DFT results

With GGA-PBEsol, we obtain for Zn4HgO5 [I4/m] a volume of 11 Å³/atom.
With r²SCAN, we obtain for cubic PtCuAl₂ [Fm3̄m] an interband ε2 (0.5 eV) of 18, an interband ε2 (0.75 eV) of 15, an interband ε2 (1 eV) of 13, an interband ε2 (1.25 eV) of 7.8, an interband ε2 (1.5 eV) of 3.4 and an interband ε2 (2 eV) of 18.